Q: What does our DFT code (PBE) give for a Σ5(210) Cu boundary containing Y solute?
A: The work of separation per unit area is 2.45 J/m², the energy of segregation is -1.58 eV per solute, the weakest-bound solute segregation energy is -1.58 eV and the grain boundary excess volume per unit area is 1.13 Å.

Q: What does VASP (PBEsol) give for Ru Σ7(21-30) with two B?
A: The work of separation per unit area is 5.95 J/m², the energy of segregation is -2.37 eV per solute and the Rice–Wang embrittling potency is -0.194 eV per solute.